Computed values

- LaGaTeO6 (P-31c), electrons: r2SCAN + spin-orbit coupling peak τ-scaled power factor σS²/τ at 300 K 3.0 ×10¹⁰ W/(m K² s), peak τ-scaled power factor σS²/τ at 600 K 8.1 ×10¹⁰ W/(m K² s), peak τ-scaled power factor σS²/τ at 900 K 13 ×10¹⁰ W/(m K² s)
- monoclinic ZnLu2O4 (C2/m), p-type carriers: r2SCAN + spin-orbit coupling Seebeck coefficient (1e+18 cm⁻³ doping, 600 K) 798 μV K⁻¹, Seebeck coefficient (1e+19 cm⁻³ doping, 600 K) 600 μV K⁻¹, Seebeck coefficient (1e+20 cm⁻³ doping, 600 K) 404 μV K⁻¹, Seebeck coefficient (1e+21 cm⁻³ doping, 600 K) 218 μV K⁻¹
- orthorhombic NiCoNb (Cmcm): DFT-r2SCAN 4d-projected local density of states at the Fermi level per eV per niobium atom 0.48, 3d-projected local density of states at the Fermi level per eV per cobalt atom 0.36, 3d-projected local density of states at the Fermi level per eV per nickel atom 0.43
- hexagonal RuTi5 (P6_3/mmc): DFT-r2SCAN reflectivity at 450 nm 51 %, reflectivity at 550 nm 52 %, reflectivity at 633 nm 56 %, reflectivity at 650 nm 57 %
- La5RuPt2 (C2/m): DFT-r2SCAN unscreened plasma frequency 2.70 eV, RMS Fermi velocity 3.47 ×10⁵ m/s, resistivity–mean free path product (ρλ) 25.5 ×10⁻¹⁶ Ω m², minimum plasma frequency 2.47 eV, maximum plasma frequency 2.96 eV, resistivity scaling figure of merit ρλ for the best axis 21.2 ×10⁻¹⁶ Ω m²
- CsSr2PuCl8 (Pmmm): r2SCAN+rVV10 magnetic moment per atom 0.42 Bohr magnetons per atom
- monoclinic Mo2Au2CoTe5 (P2_1/m): r2SCAN+rVV10 maximum local moment m_max 2.07 μ_B, energy of the lowest non-ferromagnetic order relative to the ferromagnetic state -4 meV per magnetic atom
- Sc3NiGa3Sn2 (P-62m): DFT-r2SCAN average interband ε₂ between 800 and 2500 nm 22